DFT results

DFT-HSE06 predicts that thortveitite (Sc2Si2O7) (space group C2/m) has an electronic permittivity of 3.16, a refractive index of 1.78, a birefringence of 0.064, a reflectance below the gap of 0.078 and an electronic polarisability of 12.6 Å³ per formula unit. Experimentally, it has a refractive index of 1.793 (thortveitite, single crystal, at 589 nm, middle principal value).